DFT results

Calculations on the Ag₃VSe₃S(101̄1) surface [R3m] (outermost layer half a plane of Ag, subsurface Se, from the bulk band edges) with HSE06 yield a surface electron affinity χ of 2.90 eV.